Simulation summary

[r2SCAN with the coupling to phonons] La4Zn2O in I4/mmm, #139: r2SCAN electronic specific heat coefficient γ, including any spin-orbit correction = 8.71 mJ/(mol K²)
[r2SCAN with the coupling to phonons] KBa2Nb3O9 in P-3m1, #164: r2SCAN electronic specific heat coefficient γ, including any spin-orbit correction = 8.44 mJ/(mol K²)
[r2SCAN with the coupling to phonons] NiCu3Be4 in Im-3m, #229, spin-orbit: if heavy: r2SCAN electronic specific heat coefficient γ, including any spin-orbit correction = 7.88 mJ/(mol K²)
[r2SCAN with the coupling to phonons] BaNi2P2 in I4/mmm: r2SCAN electronic specific heat coefficient γ, including any spin-orbit correction = 12.74 mJ/(mol K²)
[r2SCAN with the coupling to phonons] ScTi2N2 in C2/m, #12, spin-orbit: if heavy: r2SCAN electronic specific heat coefficient γ, including any spin-orbit correction = 8.18 mJ/(mol K²)
[Eliashberg theory (on r2SCAN's linear response, with PBEsol's spin-orbit correction)] Ta2Te in P4/nmm, #129: r2SCAN electronic specific heat coefficient γ, including any spin-orbit correction = 11.59 mJ/(mol K²), anisotropic Migdal–Eliashberg critical temperature T_c (r²SCAN, SOC-corrected where applicable) = 6.3 K, electron-phonon coupling parameter λ_el-ph = 0.88, T_c (isotropic Migdal–Eliashberg) = 6.1 K, r2SCAN Fermi-surface spread of the superconducting gap Δ_k, including any spin-orbit correction = 27 %, defect-free London length λ_L calculated with r2SCAN, including the spin-orbit correction if any = 123 nm